Computed values

formula; space group; method; electron effective mass m* [m₀]
TiTeSe4; Imma, No. 74; r²SCAN+rVV10; 0.53